Calculated properties

[PET-OMAD-S (machine-learned potential)] GaAl2P3 in C2221: volume of the conventional unit cell = 488.4 Å³, number of atoms in the cell = 24
[DFT (PBEsol)] BaSr3Ca4Sn4 in Pm: unit-cell volume (12 atoms) = 413.9 Å³, volume per atom = 34.49 Å³
[r²SCAN+D4] β-Si3N4: conventional cell volume = 144.6 Å³, number of formula units Z = 2, volume per atom = 10.33 Å³
[PET-MAD-S 1.6 (machine-learned potential)] Au3AsS4 in Pmn21: volume of the conventional unit cell = 396.8 Å³, number of atoms in the cell = 16
[DFT (PBEsol)] wurtzite CdO: cell volume (Z = 2) = 65.18 Å³
[MEAM (force field)] PtFe in R-3m: cell volume V (hexagonal axes) = 81.03 Å³, number of formula units Z = 3
[PET-OMat-S (machine-learned potential)] SnGe3S2TeSe in Cm: volume of the unit cell = 797.3 Å³, number of formula units Z = 4, volume per atom = 24.92 Å³
[r²SCAN+U] Ni2FeF7 in C2221: unit-cell volume (40 atoms) = 454.4 Å³
[optB86b-vdW] AsTe2 in P-3m1: unit-cell volume = 83.79 Å³, number of formula units Z = 1
[r²SCAN+D4] AlPBr5Cl3 in R3: volume of the conventional unit cell (hexagonal axes) = 1025 Å³, number of atoms in the cell = 30
[r²SCAN+U] NdAg7Mn7InF48 in P1: volume of the conventional unit cell (Z = 1) = 839.7 Å³
[SevenNet-0 (machine-learned potential)] Sc3CoNi2 in P4/mmm: unit cell volume (Z = 1) = 93.75 Å³, volume per atom = 15.63 Å³
[PET-MAD-S 1.6+D3(BJ) (machine-learned potential)] Nb3O5 in P1: unit-cell volume = 188.3 Å³, number of atoms in the cell = 16
[DFT (PBEsol)] Ta4WCN4 in P3m1: unit cell volume (10 atoms) = 106.4 Å³
[PET-MAD-S 1.6 (machine-learned potential)] Ta2GeSn in P-6m2: volume of the conventional unit cell = 218.4 Å³, number of atoms in the cell = 8
[DFT (PBEsol)] NaCrSe2 in P-3m1: conventional cell volume (4 atoms) = 81.07 Å³
[r²SCAN+rVV10] RbK3In2I6 in C2/m: unit cell volume = 1043 Å³, number of formula units Z = 2, volume per atom = 43.47 Å³
[PBE+U] Cu2Ni3O5 in C2/m: cell volume = 200.2 Å³, number of formula units Z = 2
[SevenNet-l3i5 (machine-learned potential)] Na2ZnGeO4 in C2/m: conventional cell volume (16 atoms) = 173.6 Å³
[MACE-MPA-0 (machine-learned potential)] GaPd2Cu in Fm-3m: cell volume V = 226.3 Å³, number of atoms in the cell = 16
[PBE+D3(BJ)] CdPbO2 in P4mm: volume of the unit cell = 70.95 Å³, number of atoms in the cell = 4
[r²SCAN+D3] filled skutterudite LaRu4P12: unit cell volume (34 atoms) = 520.9 Å³
[SevenNet-l3i5 (machine-learned potential)] ZrNbGa in P4/nmm: unit cell volume = 114.4 Å³, number of atoms in the cell = 6, volume per atom = 19.07 Å³
[DFT (PBEsol)] Sr4Bi2PN in Amm2: unit cell volume (16 atoms) = 479.9 Å³
[HISS] BaPt2Ge in P63/mmc: unit-cell volume (Z = 2) = 187.9 Å³
[hybrid DFT (HSE06)] CdPb4SSe4 in I-4m2: volume of the conventional unit cell (20 atoms) = 737.8 Å³, volume per atom = 36.89 Å³
[BEEF-vdW] W3Zn in Pm-3n: unit cell volume (8 atoms) = 124.7 Å³
[CHGNet 0.3.0 (machine-learned potential)] argutite (GeO2): unit cell volume = 58.44 Å³, number of formula units Z = 2
[hybrid DFT (HSE06)] Ag6O(SeO4)2 in Fm-3m: volume of the unit cell = 1041 Å³, number of atoms in the cell = 68
[r²SCAN+rVV10] r-BN in R3m: unit-cell volume (hexagonal axes, Z = 3) = 52.86 Å³
[PET-OMat-S (machine-learned potential)] CoPd3Ge2Si2 in P4mm: unit-cell volume (Z = 1) = 115.8 Å³, volume per atom = 14.47 Å³
[DFT (r2SCAN)] Y3FeAl3Si2 in P-62m: volume of the conventional unit cell = 172.0 Å³, number of atoms in the cell = 9